DFT results

When Cu₆Si (P4/mmm) is calculated with GGA-PBEsol, the mean atomic volume is 12.3 Å3/atom.